First-principles data

Compound; Space group; Theory; Largest clamped electro-optic coefficient [pm/V]; Clamped Pockels figure of merit n³r maximised over direction [pm/V]; Highest ratio of constant-strain n³r to relative permittivity along the field [pm/V]
zinc beryllium telluride ZnBeTe2; I-42d, #122; at 0 K, r2SCAN; 2.07; 41.7; 4.40